At the r2SCAN level, ordered Ta0.5Nb1.5Ni (space group Fmm2, #42) shows a colour CIELAB (L*) of 81, a colour CIELAB (a*) of 2, a colour CIELAB (b*) of 4 and a colour CIELAB (C*) of 4.

At the r2SCAN level, ReCdO4Br (space group C2/m, #12) shows a field gradient Vzz (Br) of -23.5 ×10²¹ V/m², a field gradient's asymmetry (Br) of 0.23, a quadrupole coupling size (Br) of 176 MHz and a highest NQR line (Br) of 88.6 MHz.